According to HSE06+D3, CuC4N2H4Cl2 (C2/m) (remark: other calculations of this phase find no net moment) has a total magnetic moment of 1.00 μB/formula unit.

According to PBE, SnMnZr (P-62m) has a net moment per formula unit of 2.75 μB.

At the r²SCAN level, Sn2Mn4La (P4_2/mnm) shows a magnetic moment of 0.00 μB per formula unit.

According to r²SCAN, AlCo2Na3O6 (P-3m1) has a total magnetic moment per formula unit of 0.00 μB.